DFT results

| formula | space group | functional | result | lab value |
|---|---|---|---|---|
| silver indium tin sulfide (AgIn₃Sn₂S₈) | R3m | DFT (r2SCAN) | shear modulus 10.8 GPa; Young's modulus 30.3 GPa; Poisson ratio 0.41; density 4.71 g/cm³; hydrostatic bulk modulus 54.0 GPa; universal anisotropy index 7.9 | - |
| ScNi2Al | Fm-3m | DFT (PBEsol) | shear modulus 66 GPa; Young's modulus 171 GPa | - |
| Cu₂NiSiO₅ | C2/c | r2SCAN+U | shear modulus 39 GPa; Young's modulus 104 GPa | - |
| Sr2SeF2 | I4/mmm | DFT (r2SCAN) | shear modulus 25.6 GPa; Young's modulus 66.5 GPa; Poisson ratio 0.30; density 4.71 g/cm³; hydrostatic bulk modulus 55.3 GPa; universal anisotropy index 1.1 | - |
| Sc₂SbS | R3̄m | DFT (r2SCAN) | shear modulus 53.1 GPa; Young's modulus 131 GPa; Poisson ratio 0.24; density 4.75 g/cm³; hydrostatic bulk modulus 83.4 GPa; universal anisotropy index 0.64 | - |
| intermetallic SrAg₆In₄ | P6̄ | DFT (r2SCAN) | shear modulus 16.4 GPa; Young's modulus 45.4 GPa; Poisson ratio 0.39; density 8.13 g/cm³; hydrostatic bulk modulus 66.9 GPa; universal anisotropy index 1.6 | - |
| skutterudite LaRu₄As₁₂ | - | DFT (r2SCAN) | shear modulus 82.1 GPa; Young's modulus 205 GPa; Poisson ratio 0.25; density 7.68 g/cm³; hydrostatic bulk modulus 137 GPa; universal anisotropy index 0.03 | - |
| manganese titanium nitride (MnTiN₂) | P2/c | DFT (r2SCAN) | shear modulus 98 GPa; Young's modulus 252 GPa | - |
| K₂S₂O₅ | P2₁/m | DFT (r2SCAN) | shear modulus 11.5 GPa; Young's modulus 29.5 GPa; Poisson ratio 0.28; density 2.34 g/cm³; hydrostatic bulk modulus 20.9 GPa; universal anisotropy index 1.7 | density = 2.34 g/cm³ (K0_1 type) |
| Ba3PbSe4 | Pm-3m | r2SCAN+rVV10 | shear modulus 23 GPa; Young's modulus 59 GPa | - |
| intermetallic Hf₃Pd₄In | P4/mmm | DFT (r2SCAN) | shear modulus 30.4 GPa; Young's modulus 85.4 GPa; Poisson ratio 0.40; density 12.4 g/cm³; hydrostatic bulk modulus 149 GPa; universal anisotropy index 2.0 | - |
| Li2LaFe4As4 | I4/mmm | DFT (r2SCAN) | shear modulus 39 GPa; Young's modulus 99 GPa | - |
| molybdenum iron boride (MoFeB₂) | Amm2 | DFT (r2SCAN) | shear modulus 173 GPa; Young's modulus 427 GPa; Poisson ratio 0.24; density 7.68 g/cm³; hydrostatic bulk modulus 268 GPa; universal anisotropy index 0.23 | - |
| intermetallic Mn₂CoAl | F4̄3m | DFT (r2SCAN) | shear modulus 93 GPa; Young's modulus 216 GPa | - |
| C₂₂H₃₂N₂O₁₁ | P1 | r2SCAN+rVV10 | shear modulus 5.7 GPa; Young's modulus 15.1 GPa; Poisson ratio 0.32; density 1.44 g/cm³; hydrostatic bulk modulus 13.3 GPa; universal anisotropy index 1.3 | - |
| tantalum nickel silicide (Ta₆Ni₁₆Si₇) | Fm3̄m | DFT (r2SCAN) | shear modulus 131 GPa; Young's modulus 335 GPa; Poisson ratio 0.28; density 10.7 g/cm³; hydrostatic bulk modulus 249 GPa; universal anisotropy index 0.00 | - |
| copper tin phosphide (Cu₄SnP₁₀) | R3m | DFT (r2SCAN) | shear modulus 59 GPa; Young's modulus 136 GPa | - |
| Ba2InBi4 | I4/mmm | r2SCAN+rVV10 | shear modulus 22.3 GPa; Young's modulus 55.9 GPa; Poisson ratio 0.25; density 7.99 g/cm³; hydrostatic bulk modulus 37.9 GPa; universal anisotropy index 0.23 | - |
| ScZr2N3 | Immm | DFT (PBEsol) | shear modulus 174 GPa; Young's modulus 424 GPa | - |
| calcium palladium zinc germanide (Ca₂Pd₃ZnGe₄) | P4̄m2 | DFT (r2SCAN) | shear modulus 26.2 GPa; Young's modulus 71.9 GPa; Poisson ratio 0.37; density 6.67 g/cm³; hydrostatic bulk modulus 91.2 GPa; universal anisotropy index 0.46 | - |
| intermetallic Co₂NiRhAl₄ | R3̄m | DFT (r2SCAN) | shear modulus 110 GPa; Young's modulus 273 GPa; Poisson ratio 0.24; density 6.61 g/cm³; hydrostatic bulk modulus 176 GPa; universal anisotropy index 0.42 | - |
| scandium iron silicide (Sc₂Fe₃Si₅) | P4/mnc | DFT (r2SCAN) | shear modulus 113 GPa; Young's modulus 275 GPa; Poisson ratio 0.21; density 4.95 g/cm³; hydrostatic bulk modulus 157 GPa; universal anisotropy index 0.07 | density = 4.82 g/cm³ |
| yttrium palladium oxide (Y₂Pd₂O₇) | Fd3̄m | DFT (r2SCAN) | shear modulus 102 GPa; Young's modulus 261 GPa | - |
| Ti3CN | P3m1 | DFT (r2SCAN) | shear modulus 64 GPa; Young's modulus 172 GPa | - |